First-principles data

FeKO2 (Pbca) by r2SCAN+U shifted to the HSE06 gap -> energy at which direct absorption first reaches 1 per micrometre 4.74 eV, theoretical absorption edge offset above Eg 0.00 eV, energy at which direct absorption first reaches 10 per micrometre 4.76 eV, direct contribution to the absorption coefficient at 589 nm 0.00 per μm, ideal solar conversion efficiency of a 0.5 micron thick PV cell without phonon-assisted absorption 0.0 %